{"compound": "C17H15NO3", "space_group": "P-1", "method": "r2SCAN+rVV10", "electrons per atom (filled shells, N 2p)": 2.6, "band centre from the valence band top (filled shells, N 2p) [eV]": -7.16}
{"compound": "CuCo2(AsO4)2", "space_group": "P-1", "method": "r2SCAN+U", "rms displacement at 298 K (Cu, a) [Å]": 0.071, "rms displacement at 298 K (Cu, b) [Å]": 0.083, "rms displacement at 298 K (Cu, c) [Å]": 0.103, "rms displacement at 298 K (Co, a) [Å]": 0.092, "rms displacement at 298 K (Co, b) [Å]": 0.089, "rms displacement at 298 K (Co, c) [Å]": 0.085}
{"compound": "CsSr3Mg7Al9N16", "space_group": "P1", "system": "(130) surface plane", "method": "r2SCAN", "remark": "may be polar", "surface energy [J/m²]": 1.39}
{"compound": "InGaBP3", "space_group": "P63mc", "system": "-3% biaxial strain in the (0001) plane", "method": "r2SCAN", "volume [Å³ per atom]": 18.1}
{"compound": "Th2O3Te", "space_group": "P4/nmm", "system": "compare: mixture", "method": "PBEsol against the same mixture relaxed again", "energy in PBEsol above the mixture of its competing phases [meV per atom]": 13}
{"compound": "CaCr2Se4", "space_group": "P2/m", "method": "r2SCAN", "rms displacement at 298 K (Ca, a) [Å]": 0.117, "rms displacement at 298 K (Ca, b) [Å]": 0.092, "rms displacement at 298 K (Ca, c) [Å]": 0.096, "rms displacement at 298 K (Cr, a) [Å]": 0.076, "rms displacement at 298 K (Cr, b) [Å]": 0.076, "rms displacement at 298 K (Cr, c) [Å]": 0.089}
{"compound": "Hf3Fe2", "space_group": "P4/mmm", "method": "r2SCAN", "remark": "metallic, and in good metals electrons carry most of the heat", "bulk over shear modulus": 1.98, "longitudinal sound speed [km/s]": 4.20, "transverse sound speed [km/s]": 2.31, "mean sound speed [km/s]": 2.57, "Debye temperature [K]": 299, "minimum lattice thermal conductivity [W/(m K)]": 0.75}
{"compound": "Sr2PdCu4Ga3", "space_group": "P-4m2", "method": "r2SCAN", "width of hyperbolic range [eV]": 0.00, "mean interband ε2 from 800 to 2500 nm": 38}
{"compound": "Mg6Se5S", "space_group": "C2/m", "system": "S on Se's site, site 4g at 0 0.33 0, in the growth that favours it most", "method": "r2SCAN with HSE06 band edges", "formation energy with Fermi level at valence band top (charge 0) [eV]": 0.05}
{"compound": "Co4ZnGa3", "space_group": "P4/mmm", "method": "r2SCAN", "remark": "metallic, and in good metals electrons carry most of the heat", "bulk over shear modulus": 1.66, "longitudinal sound speed [km/s]": 5.58, "transverse sound speed [km/s]": 3.23, "mean sound speed [km/s]": 3.59, "Debye temperature [K]": 470, "minimum lattice thermal conductivity [W/(m K)]": 1.3}
{"compound": "Sr8ON3", "space_group": "P63mc", "method": "HSE06", "calculated band gap [eV]": 0.00}
{"compound": "AlBP2", "space_group": "P3m1", "system": "+1.5% uniaxial strain along [1-100], other dimensions held", "method": "HSE06", "calculated band gap [eV]": 1.19}